Pt5Cu4Al (P4/mmm) by r²SCAN => imaginary part of the dielectric constant due to interband transitions at 0.5 eV 81, imaginary part of the dielectric constant due to interband transitions at 0.75 eV 46, imaginary part of the dielectric constant due to interband transitions at 1 eV 37, imaginary part of the dielectric constant due to interband transitions at 1.25 eV 35, imaginary part of the dielectric constant due to interband transitions at 1.5 eV 30, imaginary part of the dielectric constant due to interband transitions at 2 eV 21
LaNiO3 (R-3c) by r2SCAN+U => DOS(E<sub>F</sub>) 0.13 per eV per atom
BaMoO4 (I41/amd) by r²SCAN => single-crystal elastic constant C11 100 GPa, single-crystal elastic constant C12 19.0 GPa, single-crystal elastic constant C13 34.8 GPa, single-crystal elastic constant C33 140 GPa, single-crystal elastic constant C44 15.0 GPa, single-crystal elastic constant C66 0.8 GPa
monoclinic Ca<sub>2</sub>MgPt<sub>2</sub>Ge<sub>3</sub> (calcium magnesium platinum germanide) (Cm) by r²SCAN => occupation n_5d per Pt atom 9.1, barycentre of the filled part of the Pt 5d band referenced to the Fermi energy -3.76 eV, occupation n_4s per Ge atom 1.6, barycentre of the filled part of the Ge 4s band referenced to the Fermi energy -8.69 eV, occupation n_4p per Ge atom 3.2, barycentre of the filled part of the Ge 4p band referenced to the Fermi energy -3.24 eV
monoclinic ZnV<sub>3</sub>O<sub>8</sub> (zinc vanadium oxide) (P2<sub>1</sub>/m) by r2SCAN+U => opposite-spin valence band edge below the VBM 1.88 eV, spin splitting between the conduction band edges 0.19 eV
rhombohedral NaClF<sub>2</sub> (R-3m) by r²SCAN => shortest Cl–F distance 1.88 Å, shortest Na–F distance 2.34 Å
monoclinic NbSe<sub>3</sub> (niobium selenide) (P2<sub>1</sub>/m), (100) slab, top layer Se, then Se, Se and Nb and, on the other side, top layer Se, then Se by r2SCAN+rVV10 => average surface formation energy 0.33 J m⁻², tensile surface stress averaged over both faces and all in-plane directions 0.3 N/m
orthorhombic intermetallic SrAu<sub>10</sub>Bi (Pmmm) by r²SCAN => plasma frequency ω<sub>p</sub> 4.15 eV, rms band velocity at the Fermi level 6.61 ×10⁵ m/s, ρ<sub>0λ</sub> product 20.2 ×10⁻¹⁶ Ω m², plasma frequency along the direction where it is lowest 3.52 eV, plasma frequency along the direction where it is highest 5.05 eV, ρλ along the most favorable axis 14.5 ×10⁻¹⁶ Ω m²
Sr2Zn4In3Ge (P-4m2) by r²SCAN => Sr-4d N(E<sub>F</sub>) per eV per Sr atom 0.40, Zn-3d N(E<sub>F</sub>) per eV per Zn atom 0.012, In-5s N(E<sub>F</sub>) per eV per In atom 0.061, In-5p N(E<sub>F</sub>) per eV per In atom 0.55, Ge-4s N(E<sub>F</sub>) per eV per Ge atom 0.076, Ge-4p N(E<sub>F</sub>) per eV per Ge atom 0.47
tetragonal BaLaNiRuO<sub>6</sub> (I-4), (100) slab, d<sub>slab</sub> = 5.5 Å by r²SCAN (remark: doubtful: the run may have ended in a false, metastable or unconverged electronic or spin state) => calculated E<sub>gap</sub> 0.64 eV
parawollastonite (CaSiO<sub>3</sub>), C atom occupying an O lattice site, site multiplicity 4, Wyckoff letter e, coordinates 0.27 0.12 0.39 by r2SCAN with HSE06 band edges => transition level ε(4+/3+) measured down from the CBM 5.51 eV, transition level ε(+/0) measured from the VBM 2.66 eV, transition level ε(+/0) measured down from the CBM 4.04 eV, transition level ε(0/−) measured from the VBM 3.86 eV, transition level ε(0/−) measured down from the CBM 2.85 eV
Rn (Im-3m), at 3 GPa by B1WC => calculated E<sub>gap</sub> 5.59 eV